Formula; Space group; Functional; Result
Cu3MnO4; Cc; r2SCAN+U; unit cell volume (Z = 4) 331.2 Å³
TaPd2Cu; I4/mmm; SCAN+rVV10; "unit cell volume 113.7 Å³; number of formula units Z 2"